Crystal & Symmetry & Functional & Result \\
\hline
ordered Sr0.5Ca0.5MgF4 & #82 & DFT (r2SCAN) & electric field gradient Vzz at Sr -1.64 ×10²¹ V/m²; quadrupole asymmetry parameter for strontium 0.00; abs(CQ) for Sr 12.1 MHz; highest nuclear quadrupole resonance frequency of strontium 2.02 MHz; electric field gradient Vzz at Ca -0.38 ×10²¹ V/m²; quadrupole asymmetry parameter for calcium 0.00 \\
LaBi2O4I & P4/mmm & DFT (r2SCAN) & electric field gradient Vzz at I 7.61 ×10²¹ V/m²; quadrupole asymmetry parameter for iodine 0.00; abs(CQ) for I 127 MHz; highest nuclear quadrupole resonance frequency of iodine 38.0 MHz \\
C12H14O2S & #4 & r2SCAN+rVV10 & electric field gradient Vzz at S -18.5 ×10²¹ V/m²; quadrupole asymmetry parameter for sulfur 0.28; abs(CQ) for S 31.1 MHz; highest nuclear quadrupole resonance frequency of sulfur 15.7 MHz \\
Na3Y(CO3)3 & Ama2 & DFT (r2SCAN) & electric field gradient Vzz at Y -1.71 ×10²¹ V/m²; quadrupole asymmetry parameter for yttrium 0.63 \\
AlTa3Te6 & #62 & r2SCAN+rVV10 & electric field gradient Vzz at Al -4.04 ×10²¹ V/m²; quadrupole asymmetry parameter for aluminum 0.70; abs(CQ) for Al 14.3 MHz; highest nuclear quadrupole resonance frequency of aluminum 3.98 MHz \\
Mg3WO6 & #205 & DFT (r2SCAN) & electric field gradient Vzz at Mg 3.07 ×10²¹ V/m²; quadrupole asymmetry parameter for magnesium 0.48; abs(CQ) for Mg 14.8 MHz; highest nuclear quadrupole resonance frequency of magnesium 4.26 MHz; electric field gradient Vzz at W 10.4 ×10²¹ V/m²; quadrupole asymmetry parameter for tungsten 0.00 \\
Ba3Ca2Si2N6 & C2/c & DFT (r2SCAN) & electric field gradient Vzz at Ca 5.30 ×10²¹ V/m²; quadrupole asymmetry parameter for calcium 0.45; abs(CQ) for Ca 5.23 MHz; highest nuclear quadrupole resonance frequency of calcium 1.10 MHz; electric field gradient Vzz at Si 2.97 ×10²¹ V/m²; quadrupole asymmetry parameter for silicon 0.43 \\
Ba2MgIn2P4 & C2/m & r2SCAN+rVV10 & electric field gradient Vzz at Ba -3.22 ×10²¹ V/m²; quadrupole asymmetry parameter for barium 0.54; abs(CQ) for Ba 18.4 MHz; highest nuclear quadrupole resonance frequency of barium 9.62 MHz; electric field gradient Vzz at Mg 3.12 ×10²¹ V/m²; quadrupole asymmetry parameter for magnesium 0.07 \\
TlInBi & #187 & r2SCAN+rVV10 & electric field gradient Vzz at Bi 16.3 ×10²¹ V/m²; quadrupole asymmetry parameter for bismuth 0.00; abs(CQ) for Bi 166 MHz; highest nuclear quadrupole resonance frequency of bismuth 27.7 MHz \\
Ba5Ge2Br2 & Cmce & r2SCAN+rVV10 & electric field gradient Vzz at Ge 4.58 ×10²¹ V/m²; quadrupole asymmetry parameter for germanium 0.38; abs(CQ) for Ge 21.7 MHz; highest nuclear quadrupole resonance frequency of germanium 3.58 MHz; electric field gradient Vzz at Br 1.07 ×10²¹ V/m²; quadrupole asymmetry parameter for bromine 0.93 \\
ScTi2Al2 & #127 & DFT (r2SCAN) & electric field gradient Vzz at Sc 2.32 ×10²¹ V/m²; quadrupole asymmetry parameter for scandium 0.00; abs(CQ) for Sc 12.4 MHz; highest nuclear quadrupole resonance frequency of scandium 2.65 MHz; electric field gradient Vzz at Ti -5.10 ×10²¹ V/m²; quadrupole asymmetry parameter for titanium 0.25 \\
Sr2Rh3PtBi4 & #115 & r2SCAN+rVV10 & electric field gradient Vzz at Sr -0.16 ×10²¹ V/m²; quadrupole asymmetry parameter for strontium 0.29; abs(CQ) for Sr 1.16 MHz; highest nuclear quadrupole resonance frequency of strontium 0.192 MHz \\